First-principles data

Q: What does DFT (r2SCAN) give for IrNi$_3$GeSi$_3$ in No. 6?
A: The unit cell volume (8 atoms) is 103.5 Å³.

Q: What does DFT (PBEsol) give for MgAg$_2$SiSe$_4$ in No. 121?
A: The unit cell volume (16 atoms) is 393.5 Å³.

Q: What does r2SCAN+rVV10 give for HgTe in F-43m?
A: The unit cell volume (Z = 4) is 277.9 Å³ and the volume per atom is 34.74 Å³.

Task: estimate the DFT (PBE) result for LaScF$_6$ (lanthanum scandium fluoride) in No. 164.
Answer: unit cell volume 122.0 Å³ and number of formula units Z 1

Q: What does r2SCAN+rVV10 give for Pt2Au in Fd-3m?
A: The unit cell volume is 403.3 Å³, the number of atoms in the cell is 24 and the volume per atom is 16.80 Å³.

Task: estimate the rVV10+U result for Yb2BiTe in R-3m (remark: doubtful: it relaxed to a cell whose proportions differ from the given one's by over 8%).
Answer: unit cell volume (hexagonal axes) 400.8 Å³ and number of formula units Z 3

Q: What does r2SCAN+rVV10 give for GaAlS$_3$ (gallium aluminum sulfide) in No. 36?
A: The unit cell volume (20 atoms) is 391.0 Å³.

Q: What does PBE+U give for strontium hydride in No. 225?
A: The unit cell volume is 202.1 Å³ and the number of atoms in the cell is 12.

Q: What does PBEsol+D3 give for InS in P-3m1?
A: The unit cell volume is 98.95 Å³, the number of atoms in the cell is 4 and the volume per atom is 24.74 Å³.

Q: What does PET-OMAD-S+D3(BJ) (machine-learned potential) give for 6H-cadmium iodide in No. 156?
A: The unit cell volume is 290.7 Å³, the number of formula units Z is 3 and the volume per atom is 32.30 Å³.

Q: What does DFT (PBEsol) give for intermetallic Ta$_3$WRu$_2$ in No. 123?
A: The unit cell volume (Z = 1) is 95.06 Å³.

Q: What does DFT (r2SCAN) give for C14 WBe2 in P63/mmc?
A: The unit cell volume (Z = 4) is 124.7 Å³.

Task: estimate the DFT (PBEsol) result for intermetallic Ca$_2$Ag$_3$La in No. 123.
Answer: unit cell volume (6 atoms) 149.1 Å³ and volume per atom 24.84 Å³

Q: What does PET-OMAD-S (machine-learned potential) give for double perovskite Ba$_2$YSbO$_6$ in No. 225?
A: The unit cell volume is 594.8 Å³, the number of atoms in the cell is 40 and the volume per atom is 14.87 Å³.

Task: estimate the hybrid DFT (HSE06) result for ferroelectric orthorhombic hafnium oxide.
Answer: unit cell volume (Z = 4) 131.3 Å³ and volume per atom 10.94 Å³

Q: What does DFT (LDA) give for InCu$_3$O$_2$ (indium copper oxide) in No. 64?
A: The unit cell volume is 361.7 Å³, the number of formula units Z is 4 and the volume per atom is 15.07 Å³.